| Compound | Space group | Method | Remark | Result |
|---|---|---|---|---|
| EuGd3S4 | No. 47 | r²SCAN | - | magnetic moment 0.00 μB/formula unit |
| Tl2Pd3Se4 | No. 14 | HSE | - | total magnetic moment per formula unit 0.00 μB |
| LaRuCrSi2 | No. 119 | AM05 | another spin order may be lower | magnetic moment 2.08 μB/formula unit |
| CsNbSeBr4 | No. 5 | r²SCAN | - | magnetic moment 0.00 μB per formula unit |